Q: What does r²SCAN give for CoIr2 (Immm)?
A: The total DOS at the Fermi energy calculated with SOC is 1.09 per eV per atom and the E_coh (SOC) is 5.77 eV per atom.

Task: estimate the r²SCAN result for Ca2Mg (P4/mmm).
Answer: C11 34.9 GPa, C12 14.6 GPa, C13 18.9 GPa, C33 29.0 GPa, C44 23.2 GPa and C66 19.9 GPa

Task: estimate the r²SCAN+rVV10 result for HAsTeO5 (P2_1/c).
Answer: mean atoms-in-molecules (AIM) charge on H 0.65 e, mean atoms-in-molecules (AIM) charge on As 2.85 e, mean atoms-in-molecules (AIM) charge on Te 2.53 e and mean atoms-in-molecules (AIM) charge on O -1.21 e

Task: estimate the rev-vdW-DF2 result for In2Te (Cmcm).
Answer: average volume per atom 32.1 Å³ per atom

Q: What does r²SCAN give for a neutral S vacancy in Ga2S3 (Imm2) (site 2a at 0 0 0.24, S-rich)?
A: The formation energy is 1.63 eV.

Task: estimate the r²SCAN result for La4PdSi3 (Pmm2).
Answer: C11 101 GPa, C12 49.6 GPa, C13 46.4 GPa, C22 113 GPa, C23 47.0 GPa and C33 83.5 GPa

Task: estimate the r²SCAN+rVV10 result for Ba4AgZn (P4/mmm).
Answer: volume scaling exponent of the magnetic moment 2.80 and bulk modulus B 15.8 GPa

Q: What does r²SCAN+rVV10 with HSE06 band edges give for V on Mg's site in MgZnSe2 (Cm) (site 2a at 0.25 0 0.74)?
A: The emission linewidth at room temperature for hole capture by the 0 charge state is 0.38 eV.

Task: estimate the r²SCAN with HSE06 band edges result for a missing hydrogen atom in RbH2PO2 (Pnma) (4c site at fractional coordinates (-0.02, 0.25, 0.55), chemical potentials from the compound's predicted decomposition products) (remark: From another starting structure this defect rearranged the whole cell, so a lower form exists, its energies are upper limits, and its levels may be wrong).
Answer: formation energy for EF in the middle of the band gap 1.39 eV

Task: estimate the r²SCAN + SOC result for electrons in CaC2O2N2 (R3c).
Answer: Seebeck coefficient at 900 K and a carrier concentration of 1e+18 cm⁻³ -801 μV/K, Seebeck coefficient at 900 K and a carrier concentration of 1e+19 cm⁻³ -603 μV/K, Seebeck coefficient at 900 K and a carrier concentration of 1e+20 cm⁻³ -404 μV/K and Seebeck coefficient at 900 K and a carrier concentration of 1e+21 cm⁻³ -204 μV/K

Q: What does r²SCAN+D4 give for SrMg2O3 (Immm)?
A: The lowest optical phonon frequency at Γ (imaginary shown as negative) is 115.3 cm-1, the average high-frequency dielectric constant is 3.273 and the orientationally averaged refractive index in the long-wavelength limit is 1.809.

Q: What does HSE06 + SOC give for mobile electrons in ordered Mg0.25Cd0.25Zn0.5O (I-42m)?
A: The Seebeck coefficient at room temperature and a carrier concentration of 1e+18 cm⁻³ is -327 μV/K, the Seebeck coefficient at room temperature and a carrier concentration of 1e+19 cm⁻³ is -146 μV/K and the Seebeck coefficient at room temperature and a carrier concentration of 1e+20 cm⁻³ is -40 μV/K.

Q: What does PET-OMat-S (machine-learned potential) give for ordered In2Si0.5Ge0.5S5 (P1)?
A: The average volume per atom is 29.3 Å³ per atom.

Q: What does r²SCAN give for the (001) surface of Fe2Ni5 (C2/c) (12.7 Å film)?
A: The electron work function is 4.33 eV.

Task: estimate the r²SCAN result for Cd3HgZn2Te6 (P3m1) (at 0.5 GPa).
Answer: lowest optical phonon frequency at Γ (imaginary shown as negative) 16.65 cm-1

Q: What does r²SCAN give for a single strontium impurity atom in LaIrIn2 (Cmcm) (remark: it replaces La; with a chemical potential of -1.57 eV for the replaced atom)?
A: The heat of solution ΔH_sol from the pure element is -0.95 eV.